First-principles data

Q: What does optPBE-vdW give for Ru2CoAl [P4/mmm, #123] (remark: another spin order may be lower)?
A: The total spin moment per formula unit is 1.71 μB.

Q: What does hybrid DFT (HSE06) give for La2Fe2O3S2 [I4/mmm] (remark: other calculations of this phase find no net moment)?
A: The total spin moment per formula unit is 8.00 μB.

Task: estimate the DFT (r2SCAN) result for L21 YPd2Sn.
Answer: total spin moment per formula unit 0.00 μB

Task: estimate the DFT (r2SCAN) result for AgMgO2 [P4_2/mmc, #131].
Answer: total spin moment per formula unit 0.00 μB